First-principles data

YBi2MnO6 (P1) by HSE -> size of the largest magnetic moment inside any manganese atomic sphere 3.33 μ_B
CsCaC2O6 (C2/c) by HSE -> size of the largest magnetic moment inside any oxygen atomic sphere 0.16 μ_B
plutonium titanium bromide PuTiBr6 (C2/m) by HSE -> size of the largest magnetic moment inside any plutonium atomic sphere 4.81 μ_B, size of the largest magnetic moment inside any titanium atomic sphere 0.87 μ_B
calcium lanthanum manganese oxide CaLa7Mn8O24 (Pm-3m) by HSE -> size of the largest magnetic moment inside any manganese atomic sphere 3.36 μ_B
manganese nitrate (Mn(NO3)2) (Pa-3) by HSE -> size of the largest magnetic moment inside any manganese atomic sphere 4.34 μ_B
yttrium monotelluride (YTe) (P-6m2) by HSE -> size of the largest magnetic moment inside any yttrium atomic sphere 0.34 μ_B
PtAg3Br6F2 (C2/m) by HSE -> size of the largest magnetic moment inside any silver atomic sphere 0.32 μ_B
BiNb6Te8 (P-3) by HSE -> size of the largest magnetic moment inside any bismuth atomic sphere 0.43 μ_B
Ce3Nd4PmN8 (R-3m) by HSE (remark: 4f moments left out) -> size of the largest magnetic moment inside any cerium atomic sphere 0.81 μ_B
indium molybdenum oxide InMoO4 (Cmmm) by HSE -> size of the largest magnetic moment inside any molybdenum atomic sphere 0.54 μ_B
nickel molybdenum fluoride NiMoF6 (R-3) by HSE -> size of the largest magnetic moment inside any nickel atomic sphere 1.76 μ_B, size of the largest magnetic moment inside any molybdenum atomic sphere 1.11 μ_B
Cu2AsS4 (I-42m) by HSE -> size of the largest magnetic moment inside any copper atomic sphere 0.19 μ_B, size of the largest magnetic moment inside any sulfur atomic sphere 0.11 μ_B